DFT results

Compound  Symmetry  Theory  Result  measured
Ga2AuCuY  P4/nmm, No. 129  DFT-r2SCAN  E_hull 38 meV/atom; E_coh per atom 4.00 eV per atom; Fermi-level density of states 0.43 per eV per atom; unrenormalized Sommerfeld coefficient γ_0 5.00 mJ/(mol K²); ρ 9.00 g/cm³; SOC-corrected formation energy -0.583 eV per atom  -
AgNiZr4  P4/mcc, No. 124  DFT-r2SCAN  E_hull 60 meV/atom; E_coh per atom 5.19 eV per atom; Fermi-level density of states 1.04 per eV per atom; unrenormalized Sommerfeld coefficient γ_0 14.76 mJ/(mol K²); ρ 7.41 g/cm³  -
Zn2Au5Ca4  P2/m, No. 10  DFT-r2SCAN  E_hull 70 meV/atom; E_coh per atom 3.24 eV per atom; Fermi-level density of states 0.38 per eV per atom; unrenormalized Sommerfeld coefficient γ_0 9.9 mJ/(mol K²); ρ 8.46 g/cm³; SOC-corrected formation energy -0.666 eV per atom  -
SrLa3Ge8  P-4m2  DFT-r2SCAN  E_hull 26 meV/atom; E_coh per atom 4.41 eV per atom; Fermi-level density of states 0.45 per eV per atom; unrenormalized Sommerfeld coefficient γ_0 12.8 mJ/(mol K²); ρ 6.14 g/cm³  -
Y6GeTe2Se3  C2/m  r2SCAN+rVV10  E_hull 28 meV/atom; E_coh per atom 5.38 eV per atom; Fermi-level density of states 0.38 per eV per atom; unrenormalized Sommerfeld coefficient γ_0 10.9 mJ/(mol K²); ρ 5.89 g/cm³; SOC-corrected formation energy -1.777 eV per atom  -
TiZr4ScSi4  P4/m, No. 83  DFT-r2SCAN  E_hull 28 meV/atom; E_coh per atom 5.90 eV per atom; Fermi-level density of states 0.56 per eV per atom; unrenormalized Sommerfeld coefficient γ_0 13.1 mJ/(mol K²); ρ 5.18 g/cm³  -
Ir12NiMn3  P4/mmm, No. 123  DFT-r2SCAN  E_hull 43 meV/atom; E_coh per atom 6.39 eV per atom; Fermi-level density of states 0.90 per eV per atom; unrenormalized Sommerfeld coefficient γ_0 34.1 mJ/(mol K²); ρ 19 g/cm³; SOC-corrected formation energy -0.164 eV per atom  -
ordered Ba0.25Sr0.75Mg  P4/mmm, No. 123  DFT-r2SCAN  E_hull 41 meV/atom; E_coh per atom 1.83 eV per atom; Fermi-level density of states 0.85 per eV per atom; unrenormalized Sommerfeld coefficient γ_0 4.00 mJ/(mol K²); ρ 2.71 g/cm³  -
Zr2ScSi2  P4/mbm, No. 127  DFT-r2SCAN  E_hull 21 meV/atom; E_coh per atom 5.82 eV per atom; Fermi-level density of states 0.66 per eV per atom; unrenormalized Sommerfeld coefficient γ_0 7.75 mJ/(mol K²); ρ 5.01 g/cm³  -
Ga5CrTi6  Immm, No. 71  DFT-r2SCAN  E_hull 51 meV/atom; E_coh per atom 4.24 eV per atom; Fermi-level density of states 0.53 per eV per atom; unrenormalized Sommerfeld coefficient γ_0 15.0 mJ/(mol K²); ρ 6.10 g/cm³  -
Ag2Yb3  P4/mbm, No. 127  DFT-r2SCAN  E_hull 0.0 meV/atom; E_coh per atom 2.67 eV per atom; Fermi-level density of states 0.98 per eV per atom; unrenormalized Sommerfeld coefficient γ_0 11.55 mJ/(mol K²); ρ 9.19 g/cm³; SOC-corrected formation energy -0.315 eV per atom  density 8.56 g/cm³ (U3Si2 type, X-ray density, X-ray diffraction)
CoRuP  Pnma  DFT-r2SCAN  E_hull 0.0 meV/atom; E_coh per atom 5.29 eV per atom; Fermi-level density of states 0.51 per eV per atom; unrenormalized Sommerfeld coefficient γ_0 3.63 mJ/(mol K²); ρ 9.11 g/cm³  -